Simulation summary

Formula  Symmetry  Theory  Result
PdPt12Zn3  P4/mmm  r²SCAN  unit cell volume (16 atoms) 237.8 Å³
YBO3  Cmcm, orthorhombic  r²SCAN  unit cell volume (Z = 12) 654.6 Å³